formula & symmetry & functional & result \\
\hline
Nb2Ni3Ge & P63/mmc & DFT (r2SCAN) & unit-cell volume 159.7 Å³; number of formula units Z 2 \\
Nb2Co2GaBi & I-42d & DFT (r2SCAN) & unit-cell volume (Z = 4) 405.9 Å³; volume per atom 16.91 Å³ \\
orthorhombic Ba$_4$SrCaN$_2$Bi$_2$ & #65 & GAM & unit-cell volume 677.3 Å³; number of atoms in the cell 20 \\
ScAlTaNbO8 & Cm & DFT (r2SCAN) & unit-cell volume (Z = 2) 306.5 Å³ \\
monoclinic Y$_3$LuCo$_4$ & #8 & DFT (r2SCAN) & unit-cell volume 314.8 Å³; number of atoms in the cell 16 \\
BaCu2As2 & I4/mmm & DFT (PBE) & unit-cell volume (Z = 2) 209.4 Å³; volume per atom 20.94 Å³ \\
hexagonal Pt$_2$SbTe$_2$ & #194 & r2SCAN+D4 & unit-cell volume (10 atoms) 233.2 Å³ \\
K3Na3La4O9 & R3m & DFT (r2SCAN) & unit-cell volume (hexagonal axes, 57 atoms) 995.8 Å³ \\
tetragonal Mn$_2$NiP$_2$ & #115 & DFT (r2SCAN) & unit-cell volume 67.85 Å³; number of formula units Z 1; volume per atom 13.57 Å³ \\
monoclinic K$_2$Sb$_4$S$_7$ & #15 & DFT (PBEsol) & unit-cell volume (Z = 4) 1378 Å³ \\
Al2SeS & P3m1 & PBE+D3(BJ) & unit-cell volume 366.3 Å³; number of formula units Z 4 \\
trigonal GeBiSb$_3$Te$_7$ & #156 & r2SCAN+rVV10 & unit-cell volume (Z = 1) 385.4 Å³ \\